Computed values

1. orthorhombic HoTaN2 (No. 62): DFT (r2SCAN) (remark: +1.06 eV and +0.46 eV on other faces) E_ads(H) − E_ads(N) (r2SCAN) 0.625 eV